Calculated properties

G0W0 from r²SCAN run on orthorhombic Bi4Ba3KO12 (Pmm2) finished: reduction in band dispersion at EF by G₀W₀ corrections to r²SCAN = -7 %, occupied quasiparticle bandwidth from one-shot GW on r2SCAN = 13.69 eV, G0W0 quasiparticle weight at the Fermi level (r2SCAN starting point) = 0.642